Compound & Space group & Case & Method & Remark & Result \\
\hline
RbPaF6 & Cmme & holes & HSE06 + spin-orbit coupling & The holes are so heavy that they may hop rather than move in bands, which the calculation assumes & maximum power factor divided by relaxation time at room temperature 5.9 ×10¹⁰ W/(m K² s); maximum power factor divided by relaxation time at 600 K 6.0 ×10¹⁰ W/(m K² s); maximum power factor divided by relaxation time at 900 K 6.1 ×10¹⁰ W/(m K² s) \\
Ru(0001) on top of zircon-structured HfSiO$_4$(100) & - & - & r²SCAN+rVV10 with HSE06 band edges & - & electron injection barrier 2.98 eV \\